DFT results

With r2SCAN, we obtain for hexagonal Ti4ZnInC2 (space group P-6m2, hexagonal) a cell volume (Z = 1) of 115.7 Å³.